orthorhombic disilver trioxide (Fdd2) by r2SCAN meta-GGA → net moment m per formula unit 0.00 μB
rhombohedral Fe₉Nb₂Er (R-3m) by r2SCAN meta-GGA (remark: 4f moments left out) → net magnetic moment 18.22 μB per formula unit
LaAuSn (F-43m) by r2SCAN+rVV10 → total spin moment 0.00 μB per formula unit
monoclinic Co₄Ir (C2/m) by DFT (PBEsol) (remark: another spin order may be lower) → magnetic moment 6.00 μB/formula unit